{"formula": "Co4InPb4", "sg": "Fmmm", "xc": "PBE", "volume of the unit cell (72 atoms) [Å³]": 1380, "volume per atom [Å³]": 19.17}
{"formula": "Au4Al3Ca", "sg": "P4/mmm", "xc": "BEEF-vdW", "volume of the unit cell [Å³]": 149.8, "number of formula units Z": 1}
{"formula": "Al10InMg", "sg": "C2/m", "xc": "PBE", "volume of the unit cell [Å³]": 427.3, "number of formula units Z": 2, "volume per atom [Å³]": 17.81}
{"formula": "La2AsTe", "sg": "P4/mmm", "xc": "AM05", "volume of the unit cell (4 atoms) [Å³]": 123.6, "volume per atom [Å³]": 30.90}
{"formula": "dihafnium silicide", "sg": "I4/mcm", "xc": "PET-MAD-S 1.6 (machine-learned potential)", "volume of the unit cell [Å³]": 223.1, "number of atoms in the cell": 12}
{"formula": "Zn2Rh2Mo", "sg": "Cmmm", "xc": "r²SCAN", "volume of the unit cell (Z = 2) [Å³]": 145.6}
{"formula": "PtNbSe2Te2", "sg": "P-3m1", "xc": "LDA", "volume of the unit cell (Z = 1) [Å³]": 132.5, "volume per atom [Å³]": 22.08}
{"formula": "4H-silicon", "xc": "PBEsol", "volume of the unit cell (8 atoms) [Å³]": 160.8}
{"formula": "rubidium tetrafluoroborate", "sg": "Cmcm", "xc": "r²SCAN", "volume of the unit cell (24 atoms) [Å³]": 432.2, "volume per atom [Å³]": 18.01}
{"formula": "Ti5HfC3", "sg": "P31m", "xc": "PBEsol", "volume of the unit cell [Å³]": 121.5, "number of atoms in the cell": 9, "volume per atom [Å³]": 13.50}
{"formula": "rock-salt lead telluride", "xc": "r²SCAN", "volume of the unit cell [Å³]": 277.5, "number of atoms in the cell": 8, "volume per atom [Å³]": 34.69}
{"formula": "Laves phase Bi2Rb", "xc": "revPBE", "volume of the unit cell (Z = 8) [Å³]": 950.2, "volume per atom [Å³]": 39.59}
{"formula": "V2Ba2F11", "sg": "P32", "xc": "r2SCAN+U", "volume of the unit cell (Z = 3) [Å³]": 800.1}
{"formula": "Ir7Mn", "sg": "I4/mmm", "xc": "SevenNet-l3i5 (machine-learned potential)", "volume of the unit cell (16 atoms) [Å³]": 227.7}
{"formula": "Rb2GeClIBr2", "sg": "Immm", "xc": "HSE06", "volume of the unit cell [Å³]": 541.8, "number of formula units Z": 2}
{"formula": "SnAg4Sc5", "sg": "P4/mmm", "xc": "r2SCAN+SOC", "volume of the unit cell (10 atoms) [Å³]": 204.6, "volume per atom [Å³]": 20.46}
{"formula": "V2LuO6", "sg": "P-1", "xc": "HSE06", "volume of the unit cell [Å³]": 422.6, "number of atoms in the cell": 36}
{"formula": "ZrLuN2", "sg": "Pmma", "xc": "PBEsol", "volume of the unit cell [Å³]": 492.8, "number of atoms in the cell": 40}
{"formula": "Li3PS4", "sg": "Pmn21", "xc": "r2SCAN+rVV10", "volume of the unit cell [Å³]": 309.4, "number of formula units Z": 2}
{"formula": "titanium dioxide", "sg": "Fd-3m", "xc": "Buckingham (force field)", "volume of the unit cell (24 atoms) [Å³]": 611.9}
{"formula": "NbRaCsS4", "sg": "P21/m", "xc": "r2SCAN+rVV10", "volume of the unit cell (14 atoms) [Å³]": 453.6}
{"formula": "perovskite cesium calcium chloride", "xc": "optB86b-vdW", "volume of the unit cell [Å³]": 154.5, "number of formula units Z": 1}
{"formula": "C6H4Br2O2S", "sg": "Pc", "xc": "HSE06+D3", "volume of the unit cell (30 atoms) [Å³]": 428.7}
{"formula": "aluminum nitride", "sg": "Fm-3m", "xc": "MEAM (force field)", "volume of the unit cell [Å³]": 68.48, "number of formula units Z": 4, "volume per atom [Å³]": 8.560}